At the PBEsol+DMFT level, trigonal V6CN2 (P312, #149) shows a Sommerfeld coefficient γ of 13.644 mJ/(mol K²).
According to r²SCAN+U, Ba2InMoO6 (I4/mmm) has a vibrational entropy S_vib at T = 50 K of 20 J/(mol K), a vibrational entropy S_vib at T = 100 K of 73 J/(mol K), a vibrational entropy S_vib at T = 200 K of 173 J/(mol K), a vibrational entropy S_vib at T = 298 K of 250 J/(mol K), a vibrational entropy S_vib at T = 600 K of 407 J/(mol K) and a vibrational entropy S_vib at T = 1000 K of 530 J/(mol K).
According to DFT-r2SCAN, tetragonal NbWMo (I4mm, #107) has an energy above hull (E_hull) of 14 meV atom⁻¹, a cohesive energy (E_coh) of 6.77 eV atom⁻¹, a total density of states (TDOS) at EF of 0.37 per eV per atom, a band-structure Sommerfeld coefficient γ_band of 2.58 mJ/(mol K²), a crystallographic density Dx of 12.55 g cm⁻³ and a SOC-corrected formation energy of -0.083 eV atom⁻¹.
At the DFT-r2SCAN level, hexagonal GdCuO2 (P63/mmc, #194) shows a vibrational entropy S_vib at T = 50 K of 13.6 J/(mol K), a vibrational entropy S_vib at T = 100 K of 36.8 J/(mol K), a vibrational entropy S_vib at T = 200 K of 76.8 J/(mol K), a vibrational entropy S_vib at T = 298 K of 107.2 J/(mol K), a vibrational entropy S_vib at T = 600 K of 169.6 J/(mol K) and a vibrational entropy S_vib at T = 1000 K of 218.8 J/(mol K).
At the PBEsol+DMFT level, orthorhombic NbTa2Ge2Si4 (C222, #21) shows a Sommerfeld coefficient γ of 8.676 mJ/(mol K²).
According to PBEsol+DMFT, orthorhombic RuCo3Ni2 (Amm2, #38) has a Sommerfeld coefficient γ of 96.90 mJ/(mol K²).
According to DFT-r2SCAN, BaAg2Al2 (I4/mmm) has an energy above hull (E_hull) of 88 meV atom⁻¹, a cohesive energy (E_coh) of 3.21 eV atom⁻¹, a total density of states (TDOS) at EF of 0.53 per eV per atom, a band-structure Sommerfeld coefficient γ_band of 6.25 mJ/(mol K²) and a crystallographic density Dx of 5.65 g cm⁻³.
According to r²SCAN+rVV10, harmonic, tetragonal NaAlTe2 (I4/mcm, #140) (element: Na) has an upper-to-lower edge frequency ratio of the lowest phonon band gap (r2SCAN, 1 if no gap) of 1.59, a zero-point energy (r2SCAN) of 26.0 meV atom⁻¹, a vib. entropy (298 K, r2SCAN) of 165.2 J/(mol K), an average vibrational frequency of Na (r2SCAN) of 93 cm-1, a ⟨F⟩_Na (r²SCAN) of 13 N/m and a r2SCAN rms vibrational amplitude of Na per Cartesian direction at 0 K of 0.0938 Å.
At the DFT-r2SCAN level, hexagonal ZrPt2Zn3 (P6/mmm, #191) shows an energy above hull (E_hull) of 24 meV atom⁻¹, a cohesive energy (E_coh) of 4.27 eV atom⁻¹, a total density of states (TDOS) at EF of 0.54 per eV per atom, a band-structure Sommerfeld coefficient γ_band of 7.68 mJ/(mol K²), a crystallographic density Dx of 11.71 g cm⁻³ and a SOC-corrected formation energy of -0.681 eV atom⁻¹.
At the DFT-r2SCAN level, tetragonal PuCuAsO (P4/nmm, #129) shows an energy above hull (E_hull) of 0.0 meV atom⁻¹, a cohesive energy (E_coh) of 5.01 eV atom⁻¹, a total density of states (TDOS) at EF of 0.72 per eV per atom, a band-structure Sommerfeld coefficient γ_band of 6.84 mJ/(mol K²), a crystallographic density Dx of 10.35 g cm⁻³ and a SOC-corrected formation energy of -1.804 eV atom⁻¹.
According to DFT-r2SCAN, orthorhombic RhUS3 (Pnma, #62) has an energy above hull (E_hull) of 25 meV atom⁻¹, a cohesive energy (E_coh) of 5.27 eV atom⁻¹, a total density of states (TDOS) at EF of 0.43 per eV per atom, a band-structure Sommerfeld coefficient γ_band of 5.05 mJ/(mol K²), a crystallographic density Dx of 7.77 g cm⁻³ and a SOC-corrected formation energy of -1.308 eV atom⁻¹.
At the DFT-r2SCAN level, amorphous Ta-Ir alloy (50 at.% Ir, balance Ta) (remark: a learned potential made the glass; some cells are partly ordered) shows a total density of states (TDOS) at EF of 0.61 per eV per atom and an unrenormalized Sommerfeld coefficient γ of 1.7 ×10⁻⁴ k_B/K per atom.
According to DFT-r2SCAN, tetragonal SrY2Sn2 (P4/mbm, #127) has an energy above hull (E_hull) of 202 meV atom⁻¹, a cohesive energy (E_coh) of 3.96 eV atom⁻¹, a total density of states (TDOS) at EF of 0.56 per eV per atom, a band-structure Sommerfeld coefficient γ_band of 6.60 mJ/(mol K²), a crystallographic density Dx of 5.44 g cm⁻³ and a SOC-corrected formation energy of -0.653 eV atom⁻¹.
According to DFT-r2SCAN, tetragonal ZrNi2P2 (I4/mmm, #139) has an energy above hull (E_hull) of 101 meV atom⁻¹, a cohesive energy (E_coh) of 5.26 eV atom⁻¹, a total density of states (TDOS) at EF of 0.30 per eV per atom, a band-structure Sommerfeld coefficient γ_band of 3.60 mJ/(mol K²) and a crystallographic density Dx of 6.97 g cm⁻³.
According to PBEsol+DMFT, tetragonal TaFeNi2 (P4/mmm, #123) has a Sommerfeld coefficient γ of 25.592 mJ/(mol K²).
At the DFT-r2SCAN level, cubic Nb3Ni20B6 (Fm-3m, #225) shows an energy above hull (E_hull) of 0.0 meV atom⁻¹, a cohesive energy (E_coh) of 5.51 eV atom⁻¹, a total density of states (TDOS) at EF of 0.67 per eV per atom, a band-structure Sommerfeld coefficient γ_band of 45.8 mJ/(mol K²) and a crystallographic density Dx of 8.70 g cm⁻³.